{"compound": "beryllium titanate (BeTiO3)", "space_group": "Amm2", "method": "r²SCAN", "unit cell volume (10 atoms) [Å³]": 117.1}
{"compound": "yttrium indium aluminum oxide (YInAl2O6)", "space_group": "R3", "method": "GGA-PBE", "volume of the conventional unit cell (hexagonal axes) [Å³]": 337.1, "number of formula units Z": 3}
{"compound": "SrNiGe", "space_group": "C2/m", "method": "r²SCAN", "cell volume (12 atoms) [Å³]": 271.2}
{"compound": "ditantalum pentoxide (Ta2O5)", "space_group": "I4/mmm", "method": "RPBE", "cell volume V (Z = 2) [Å³]": 274.2}
{"compound": "NbMoS2Se2", "space_group": "P-6m2", "method": "rev-vdW-DF2", "volume of the conventional unit cell [Å³]": 118.8, "number of formula units Z": 1, "volume per atom [Å³]": 19.80}
{"compound": "scandium tantalum molybdenum carbide (Sc2TaMoC4)", "space_group": "P6_3/mmc", "method": "r²SCAN", "cell volume (Z = 2) [Å³]": 182.2}
{"compound": "vanadium ruthenium fluoride (VRuF6)", "space_group": "R-3", "method": "GGA-PBEsol", "cell volume (hexagonal axes, Z = 3) [Å³]": 295.5}
{"compound": "scandium aluminum indium oxide (ScAl2InO6)", "space_group": "Cm", "method": "GGA-PBEsol", "volume of the conventional unit cell (Z = 2) [Å³]": 221.2, "volume per atom [Å³]": 11.06}
{"compound": "calcium gadolinium oxoborate (Ca4GdO(BO3)3)", "space_group": "Cm", "method": "HSE06+D3", "conventional cell volume [Å³]": 439.9, "number of atoms in the cell": 36, "volume per atom [Å³]": 12.22}
{"compound": "Nb2O4BrCl", "space_group": "Pmn2_1", "method": "r²SCAN", "conventional cell volume (16 atoms) [Å³]": 277.3, "volume per atom [Å³]": 17.33}
{"compound": "intermetallic NbAg", "space_group": "Cmmm", "method": "GGA-PBEsol", "volume of the unit cell [Å³]": 67.28, "number of formula units Z": 2}
{"compound": "sodium strontium osmium sulfide (NaSr2OsS6)", "space_group": "Fm-3m", "method": "GGA-PBEsol", "conventional cell volume (Z = 4) [Å³]": 882.1, "volume per atom [Å³]": 22.05}
{"compound": "LaMo2Si2N", "space_group": "I4/mmm", "method": "r²SCAN", "volume of the conventional unit cell [Å³]": 203.4, "number of formula units Z": 2}
{"compound": "magnesium zinc telluride (MgZn4Te5)", "space_group": "I-4", "method": "r²SCAN", "cell volume (20 atoms) [Å³]": 591.2}
{"compound": "dhcp aluminium", "method": "LDA", "unit cell volume [Å³]": 63.64, "number of atoms in the cell": 4}
{"compound": "CoB", "space_group": "Cmcm", "method": "r²SCAN", "cell volume (Z = 4) [Å³]": 61.04, "volume per atom [Å³]": 7.630}